Computed values

When W₂Mo₂Ir₃Pt [Cmm2] is calculated with optB88-vdW, the average DOS within approximately ±0.2 eV of the Fermi level is 0.558 states/eV per atom. When MgUF₅ [C2/c] is calculated with r2SCAN+U, the ⟨q_Bader⟩(Mg) is 1.80 e, the ⟨q_Bader⟩(U) is 2.40 e and the ⟨q_Bader⟩(F) is -0.84 e. When ZnAsF₅ [C2/c] is calculated with r2SCAN, the Zn 3d orbital occupancy per atom is 9.9, the mean energy of the filled zinc 3d states measured from the valence band edge is -3.45 eV, the As 4s orbital occupancy per atom is 1.6, the mean energy of the filled arsenic 4s states measured from the valence band edge is -6.46 eV, the As 4p orbital occupancy per atom is 1.3 and the mean energy of the filled arsenic 4p states measured from the valence band edge is -4.33 eV. We ran PBEsol on the (111) surface of Cu2P [Fm-3m] (15.6 Å film) and found that its WF is 4.91 eV. We ran r2SCAN+rVV10 on Ba₉Bi₃N₂ [P3̄m1] and found that its μ_0M is 0.024 T and its spin polarisation P(E_F) is 3 %. We ran r2SCAN+rVV10 on BaCdSbH [P4/nmm] and found that its ⟨q_Bader⟩(Ba) is 1.38 e, its ⟨q_Bader⟩(Cd) is 0.27 e, its ⟨q_Bader⟩(Sb) is -0.94 e and its ⟨q_Bader⟩(H) is -0.71 e. We ran r2SCAN on ferroelectric lithium metaniobate and found that its high-frequency relative permittivity is 4.88. Experimentally, it has an electronic permittivity of 4.5 (single crystal, at 1060 nm, square of refractive index at 1.06 um). When AlPSe₄ [C2/c] is calculated with r2SCAN and r2SCAN+rVV10, the maximum polar LO phonon wavenumber is 481 cm-1. When H-terminated diamond(111) covered by CoSn₂ is calculated with r2SCAN, the interfacial energy per unit area (γ_int) is -0.44 J/m². We ran r2SCAN on Sr2MgPt4Si3 [P-4m2] and found that its Fermi-level density of states g(E_F) in the presence of SOC is 0.50 per eV per atom. We ran r2SCAN's bands fitted to HSE06's (with spin-orbit coupling) on Mg₃BiSb₅ [I2₁2₁2₁] (temperature: 900, bands: hse06, doping: 19) and found that its HSE06+SOC band gap of the bands used (negative for band overlap) is 1.09 eV. We ran r2SCAN+rVV10 with HSE06 band edges on a missing Sn atom (v_Sn) in Mg₂SnSiAs₄ [I4̄] (under the most favorable growth conditions for the defect) (remark: further charges may be stable) and found that its midgap formation energy is 2.67 eV.